First-principles data

| Compound | Space group | System | Method | Remark | Phonon-limited resistivity at 300 K [μΩ cm] | measured |
|---|---|---|---|---|---|---|
| Ag$_6$ZnSn | Amm2 | - | DFT-r2SCAN | - | 8.7 | - |
| SmIr$_2$Ge$_2$ | P4/nmm | - | DFT-r2SCAN | - | 49.0 | - |
| Mo2Ge | I4/mmm | - | DFT-r2SCAN | - | 42.7 | - |
| YTiB4 | Immm | on the lattice of YZrB4 | DFT-PBEsol | - | 14.7 | - |
| Y$_2$Ir$_3$Zn | R$\bar{3}$m | - | DFT-r2SCAN | - | 57.8 | - |
| Nb$_2$W$_2$CN$_3$ | Pmm2 | - | DFT-r2SCAN | - | 65.4 | - |
| TiNbCN | R$\bar{3}$m | - | DFT-PBEsol | - | 24.1 | - |
| Y$_2$Ni$_2$Sn | Immm | - | PBEsol+SOC | - | 36.0 | - |
| Ta$_3$Ir$_2$NiZnAl$_2$ | Amm2 | - | DFT-r2SCAN | doubtful | 161.5 | - |
| Zr$_5$GeSb$_3$ | P6$_3$/mcm | - | DFT-r2SCAN | - | 58.0 | - |
| MgPd5Al4 | P4/mmm | - | DFT-r2SCAN | - | 8.2 | - |
| RuPt | Pmmn | - | DFT-PBEsol | - | 9.6 | - |
| Mg2Cu | Fddd | - | DFT-r2SCAN | - | 6.4 | resistivity 11.9 μΩ cm (298 K, printed as conductivity) |
| V$_2$In | I4/mmm | - | DFT-PBEsol | - | 16.3 | - |
| MgNi$_2$Al | P6$_3$/mmc | - | DFT-PBEsol | - | 9.6 | - |
| InSb-IV | Cmcm | - | PBEsol+SOC | - | 21.0 | - |
| La$_3$CSn | Pm$\bar{3}$m | - | DFT-PBEsol | - | 119.4 | - |
| Hf$_2$Ag | I4/mmm | on the lattice of Ti2Ag | DFT-PBEsol | - | 17.5 | - |
| Ag$_2$CuSn | P4/mmm | on the lattice of Pd2CuSn | DFT-r2SCAN | - | 5.1 | - |
| Ca$_2$PdCuAl$_4$ | Amm2 | - | DFT-r2SCAN | - | 17.8 | - |
| Y3MgRh3Zn2 | Amm2 | - | DFT-r2SCAN | - | 35.0 | - |
| Mo$_6$RhAl | Pm$\bar{3}$ | - | DFT-PBEsol | - | 78.7 | - |
| ZrMo$_2$C$_2$ | Immm | - | DFT-r2SCAN | - | 32.0 | - |
| AgCu$_5$ | P$\bar{6}$2m | - | DFT-PBEsol | - | 2.7 | - |